hexagonal Ta3FeB8 (P6/mmm) was studied in GGA-PBE, where its total spin moment per formula unit equals 0.00 μB.

RuVCl6 (C2) was studied in r2SCAN+U+rVV10 (remark: the magnetic order is undecided), where its magnetic moment equals 0.00 μB per formula unit.

Within r²SCAN, Mg2In12Sn10PTe23 (Imm2) is found to have a total magnetic moment per formula unit of 0.00 μB.

Within r2SCAN+rVV10, triclinic BiIn2O5 (P1) is found to have a magnetic moment per formula unit of 0.00 μB.

Within PBEsol+U, orthorhombic GdCoGe3 (Fmm2) (remark: another spin order may be lower) is found to have a M_tot of 7.03 μB per formula unit.

CsCrCl3 (C2/m) was studied in HSE06 (remark: not the ground state), where its magnetic moment equals 4.0 μB/formula unit.

monoclinic Mn5Co2 (C2/m) was studied in r²SCAN, where its magnetic moment equals 0.00 μB/formula unit.

tetragonal FeSb2 (I4/mcm) was studied in LDA (remark: not the ground state), where its magnetic moment equals 1.71 μB per formula unit.

Within r2SCAN+rVV10, trigonal La2YO3 (P-3m1) is found to have a net magnetic moment of 0.00 μB/formula unit.

monoclinic CuSi2P3 (Cc) was studied in HSE06, where its total magnetic moment equals 0.00 μB/formula unit.

Within r²SCAN, hexagonal CaCeGa4 (P6/mmm) (remark: the magnetic order is undecided) is found to have a net magnetic moment of 0.00 μB per formula unit.

triclinic KAg2BiS3 (P-1) was studied in r2SCAN+rVV10, where its net moment per formula unit equals 0.00 μB.

tetragonal LaCo8Si5 (I4/mcm) was studied in GGA-PBE, where its net magnetic moment equals 2.35 μB per formula unit.

rhombohedral Pt4Ag (R-3m) was studied in r²SCAN, where its magnetic moment equals 0.00 μB/formula unit.

rhombohedral HgIn2Se2 (R-3m) was studied in r2SCAN+rVV10, where its total spin moment equals 0.00 μB per formula unit.

hexagonal ZrBeZn (P6_3/mmc) was studied in r²SCAN, where its total magnetic moment equals 0.00 μB/formula unit.

Within HSE06, orthorhombic Ba3CaRu4O12 (Amm2) (remark: doubtful; another spin order may be lower) is found to have a total magnetic moment of 8.0 μB/formula unit.

Within r2SCAN+rVV10, HgBeO2 (I-4m2) is found to have a total magnetic moment per formula unit of 0.00 μB.

hexagonal Y3FeIn5 (P-62m) was studied in HISS (remark: not the ground state), where its total magnetic moment equals 3.27 μB per formula unit.

γ-Ti3O5 was studied in r2SCAN+U, where its net magnetic moment equals 2.0 μB per formula unit.

Within r²SCAN, orthorhombic Hf2SnSi (Pmma) is found to have a magnetic moment per formula unit of 0.00 μB.

CuFeO3 (R-3) was studied in r²SCAN, where its magnetic moment equals 3.0 μB per formula unit.

orthorhombic BaN2F (Pmmn) was studied in r²SCAN, where its magnetic moment per formula unit equals 1.0 μB.

Within GGA-PBEsol, Sr2PtSiC6 (P-6m2) is found to have a M_tot of 0.00 μB per formula unit.